indium monotelluride-II (-3% [111] uniaxial strain) was studied in MS2, where its density of states within about 0.2 eV of the Fermi level equals 0.449 states/eV per atom, its mean Fermi velocity equals 10.19 10⁵ m/s, its energy relative to the unstrained cell equals 2.918 meV/atom and its uniaxial stress, positive in tension equals -0.945 GPa.
Within BLYP, Nb₂Co in I4/mcm is found to have a density of states within about 0.2 eV of the Fermi level of 0.987 states/eV per atom.
Within r2SCAN+D3(BJ), SnPt₂Se₆ in P3̄m1 (ε_biax = +1.5% in the (0001) plane) is found to have a density of states within about 0.2 eV of the Fermi level of 0.106 states/eV per atom, an energy relative to the unstrained cell of 5.089 meV/atom and a mean in-plane stress, positive in tension of 2.345 GPa.
Within N12, MgLaPtAu in R3m is found to have a density of states within about 0.2 eV of the Fermi level of 0.497 states/eV per atom and a mean Fermi velocity of 5.621 10⁵ m/s.
A 2D sheet of Mn₂SSe₂ was studied in r2SCAN+rVV10, where its density of states within about 0.2 eV of the Fermi level equals 0.279 states/eV per atom, its spin polarisation near the Fermi level equals 99.99 % and its largest spin moment on one atom equals 4.013 μB.
VFe4 in I4/mmm was studied in TM (remark: doubtful), where its density of states within about 0.2 eV of the Fermi level equals 0.548 states/eV per atom, its spin polarisation near the Fermi level equals 18.98 % and its largest spin moment on one atom equals 2.477 μB.
FeCo₈ in I4/mmm (-1% [100] uniaxial strain) was studied in GGA-PBEsol, where its density of states within about 0.2 eV of the Fermi level equals 1.053 states/eV per atom, its spin polarisation near the Fermi level equals -68.98 %, its largest spin moment on one atom equals 2.532 μB, its energy relative to the unstrained cell equals 1.011 meV/atom and its uniaxial stress, positive in tension equals -2.990 GPa.
Within OFR2, Au₂HgGeTe₄ in I4̄2m is found to have a density of states within about 0.2 eV of the Fermi level of 0.136 states/eV per atom.
Within vdW-DF3-opt2, AlAsS₂ in P2/c is found to have a density of states within about 0.2 eV of the Fermi level of 0.168 states/eV per atom.
Within GGA-PBEsol, the (110) surface of Ag₄Al in I4/m (film thickness 9.0 Å) (remark: doubtful) is found to have a density of states within about 0.2 eV of the Fermi level of 0.315 states/eV per atom.
Within WC, ZnInPO in Pmc2₁ (-2.25% strain along the [100] axis, no transverse cell relaxation) is found to have a density of states within about 0.2 eV of the Fermi level of 0.090 states/eV per atom.
Within TM, CrFeIr2 in Pmmm (+1% biaxial strain in the (001) plane) (remark: doubtful) is found to have a density of states within about 0.2 eV of the Fermi level of 0.906 states/eV per atom, a mean Fermi velocity of 3.503 10⁵ m/s, a spin polarisation near the Fermi level of -7.89 % and a largest spin moment on one atom of 2.621 μB.